Simulation summary

LaRuAl11 [C2/m] by DFT (r2SCAN) → average QTAIM atomic volume of La 22.1 Å3, average QTAIM atomic volume of Ru 34.6 Å3, average QTAIM atomic volume of Al 15.0 Å3
Hg(PF6)Br [P1] by r²SCAN+rVV10 → average QTAIM atomic volume of Hg 21.3 Å3, average QTAIM atomic volume of P 2.2 Å3, average QTAIM atomic volume of Br 31.8 Å3, average QTAIM atomic volume of F 13.7 Å3
ordered Mg1.5Zn3.5Ag [R-3m] by DFT (r2SCAN) → average QTAIM atomic volume of Mg 7.0 Å3, average QTAIM atomic volume of Ag 22.1 Å3, average QTAIM atomic volume of Zn 18.9 Å3
BiCu3Co4O12 [Im-3] by r²SCAN+U → average QTAIM atomic volume of Bi 14.0 Å3, average QTAIM atomic volume of Cu 8.5 Å3, average QTAIM atomic volume of Co 7.0 Å3, average QTAIM atomic volume of O 9.7 Å3
TlAgBiBr5 [C2/c] by r²SCAN+rVV10 → average QTAIM atomic volume of Tl 32.3 Å3, average QTAIM atomic volume of Ag 23.7 Å3, average QTAIM atomic volume of Bi 22.2 Å3, average QTAIM atomic volume of Br 37.3 Å3
Nb3SeI4Cl3 [P3m1] by r²SCAN+rVV10 → average QTAIM atomic volume of Nb 14.4 Å3, average QTAIM atomic volume of Se 28.8 Å3, average QTAIM atomic volume of I 38.4 Å3, average QTAIM atomic volume of Cl 28.0 Å3
Ba2Pt4Bi3Sb [P-4m2] by r²SCAN+rVV10 → average QTAIM atomic volume of Ba 26.2 Å3, average QTAIM atomic volume of Pt 26.1 Å3, average QTAIM atomic volume of Bi 24.9 Å3, average QTAIM atomic volume of Sb 24.4 Å3
Ta2Nb3Al [Cmmm] by DFT (r2SCAN) → average QTAIM atomic volume of Ta 18.7 Å3, average QTAIM atomic volume of Nb 17.6 Å3, average QTAIM atomic volume of Al 15.7 Å3